Computed values

DFT (r2SCAN) predicts that Ni<sub>3</sub>Ir<sub>13</sub> (Amm2, no. 38) has a calculated E<sub>g</sub> (with SOC) of 0.00 eV.
DFT (r2SCAN) gives ScAl3 (I4/mmm) an average Bader charge of Sc of 1.29 e and an average Bader charge of Al of -0.43 e.
DFT (r2SCAN) gives CmCu<sub>2</sub>P<sub>2</sub> (P-3m1, no. 164) an intensity reflection coefficient at 450 nm of 39 %, an intensity reflection coefficient at 550 nm of 39 %, an intensity reflection coefficient at 633 nm of 38 % and an intensity reflection coefficient at 650 nm of 38 %.
DFT (r2SCAN) predicts that K2BrI (R-3m) has a lowest zone-centre optic mode frequency (negative when imaginary) of 61.40 cm-1.
r2SCAN+U predicts that Ba<sub>7</sub>PbW<sub>16</sub>O<sub>48</sub> (C2/m, no. 12) has a shear elastic modulus of 33 GPa and a Young's modulus of 88 GPa.
hybrid DFT (HSE06) predicts that the (100) surface of Sb2SeS2 (Pnma) (ending in S over SbS, from the bulk band edges) has a surface EA of 4.4 eV.
DFT (r2SCAN) gives B<sub>13</sub>C<sub>2</sub> (R-3m, no. 166) a Drude plasma frequency in the a direction of 2.7 eV and a c-axis plasma frequency of 4.1 eV.
r2SCAN+rVV10 with HSE06 band edges predicts that a Fe dopant on a Te site in smirnite (Bi<sub>2</sub>O<sub>2</sub>(TeO<sub>3</sub>)) has a (2+/0) defect level above the top of the valence band of 1.29 eV, a (2+/0) defect level below the bottom of the conduction band of 1.85 eV, a (-/2-) defect level above the top of the valence band of 2.08 eV and a (-/2-) defect level below the bottom of the conduction band of 1.06 eV.
DFT (r2SCAN) predicts that the (110) surface of RhPt2 (Immm) has a γ<sub>surf</sub> of 1.8 J/m2.
r2SCAN+rVV10 gives Rb<sub>3</sub>AcBr<sub>6</sub> (P2<sub>1</sub>/c, no. 14) a heat of formation of -2.1 eV per atom.
r2SCAN+rVV10 predicts that a vertical ZnPS<sub>3</sub>/arsenene heterostructure of monolayers has an areal binding energy of 12.43 meV/Å^2, a vdW gap width of 3.589 Å and an interface dipole of -0.113 eV.
DFT (LDA) gives SrNiCl<sub>6</sub> (R-3m, no. 166) a bulk modulus of 38 GPa.
DFT (PBEsol) gives NaInPbO<sub>4</sub> (I-4, no. 82) a calculated lowest direct bandgap of 1.152 eV.
DFT (r2SCAN) predicts that KYLuF<sub>7</sub> (Amm2, no. 38) has a heat of formation of -4.2 eV per atom.
DFT (r2SCAN) gives Y<sub>6</sub>C<sub>2</sub>PSe<sub>3</sub> (C2/m, no. 12) a distance between the nearest yttrium and carbon atoms of 2.52 Å, a distance between the nearest yttrium and phosphorus atoms of 2.74 Å and a distance between the nearest yttrium and selenium atoms of 2.84 Å.
DFT (r2SCAN) predicts that BAs(110) contacted by RhO<sub>2</sub> has an areal energy density of the interface of -1.86 J/m2.